Calculated properties

We ran PBE on Pt4Sn3Si3 (platinum tin silicide) in #187 and found that its unit cell volume is 194.5 Å³ and its number of formula units Z is 1.

When CaPbF4 in R-3m is calculated with PET-MAD-S 1.6 (machine-learned potential), the unit cell volume (hexagonal axes) is 278.1 Å³ and the number of formula units Z is 3.